With r2SCAN, we obtain for the (102) surface of Zn$_{3}$Pd$_{13}$ (#139) (remark: on (102), with the saddle 0.76 eV below the gas) a DFT-r2SCAN reaction barrier for H$_{2}$S dissociation starting from the free molecule and clean surface of 0.00 eV.